First-principles data

Calculations on Yb3Si5 in contact with InAlP2(110) with r2SCAN with HSE06 band edges (remark: this method failed a lab check: a barrier's change between two contacts on one III–V crystal; this method failed a lab check: a barrier's change between two nitrides or other such compounds on Si or Ge) yield an electron barrier of 0.981 eV and a hole barrier of 1.25 eV. With r²SCAN, we obtain for lanthanum rhenium oxide (La3ReO8) (Cmcm, orthorhombic) an electron mass (along a) of 1.4 m_e and an electron mass (along c) of 3.6 m_e. Calculations on intermetallic VMo4Ir5 (P4/mmm, tetragonal) with r²SCAN yield a permittivity at 633 nm (ε1) of 3.9 and a permittivity at 633 nm (ε2) of 34. Calculations on CsInBiH (P3m1) with MACE-MPA-0 (machine-learned potential) yield a volume of 34 Å³ per atom. With optB88-vdW, we obtain for C4 Ca1 Hg1 N4 S4 (I-4, tetragonal) a lowest optical phonon at the zone centre (negative if imaginary) of -73.83 cm⁻¹. Calculations on the (001) surface of ScMgNi (Cmcm) (ending in half a plane of ScMgNi over ScMgNi) with r²SCAN yield a work function of 3.5 eV. With SOGGA11-X, we obtain for Ge1 O8 Ti2 Zr1 (Pmmm, orthorhombic) a theoretical band gap of 5.1 eV. With HSE06 with spin–orbit coupling, we obtain for holes in the valence band of In2 S1 Se2 (C2/m, monoclinic) a Seebeck coefficient at 300 K (doping 1e+18 per cm³) of 655 μV/K, a Seebeck coefficient at 300 K (doping 1e+19 per cm³) of 457 μV/K, a Seebeck coefficient at 300 K (doping 1e+20 per cm³) of 261 μV/K and a Seebeck coefficient at 300 K (doping 1e+21 per cm³) of 79 μV/K. With r2SCAN+rVV10, we obtain for a neutral V(Te) center in Ru1 S1 Te1 (P213, cubic) (at the Te-rich extreme) a formation energy of 4.1 eV. Calculations on nickel sulfide (Ni3S8) (R-3, rhombohedral) with r²SCAN yield a mean Bader basin volume (Ni) of 10.1 Å³ and a mean Bader basin volume (S) of 18.5 Å³. With GGA-PBEsol, we obtain for Br2 I1 Rb1 (R-3m, rhombohedral) a lowest optical phonon at the zone centre (negative if imaginary) of 26.76 cm⁻¹, a mean electronic relative permittivity of 3.946, a long-wavelength refractive index (mean over directions) of 1.986 and a birefringence (extraordinary less ordinary index) of 0.639. Calculations on a H(i) center in neodymium copper sulfide (NdCuS2) (P21/c, monoclinic) with r2SCAN with HSE06 band edges (remark: 4f levels left out) yield a transition level above valence band (+1/-1) of 1.16 eV and a transition level below conduction band (+1/-1) of 0.91 eV. Calculations on Zr6NiRu5 (Immm) with r²SCAN yield a states at the Fermi level of 0.34 per eV per atom. Calculations on a Sb(Zn) center in Sb2 Si1 Zn1 (I-42d, tetragonal) with r2SCAN+rVV10 with HSE06 band edges (remark: further charges may be stable) yield a transition level above valence band (+2/+1) of 0.15 eV, a transition level below conduction band (+2/+1) of 1.02 eV, a transition level above valence band (+1/-1) of 0.67 eV, a transition level below conduction band (+1/-1) of 0.51 eV, a transition level above valence band (-1/-3) of 1.17 eV and a transition level below conduction band (-1/-3) of 0.01 eV. Calculations on intermetallic V2Fe3Zn2 (Cmmm, orthorhombic) with r2SCAN with spin–orbit coupling yield an orbital moments (spins along c, V) of -0.022 μB and an orbital moments (spins along a, V) of -0.023 μB. With r²SCAN, we obtain for beta-LiAsSe2 (remark: signs depend on the cell's orientation) an ions' part of the Pockels coefficient (r33) of -7.99 pm/V, an ions' part of the Pockels coefficient (r23) of 7.65 pm/V, an ions' part of the Pockels coefficient (r31) of 4.24 pm/V, an ions' part of the Pockels coefficient (r51) of -3.05 pm/V, an ions' part of the Pockels coefficient (r53) of 3.71 pm/V and an ions' part of the Pockels coefficient (r13) of -1.47 pm/V.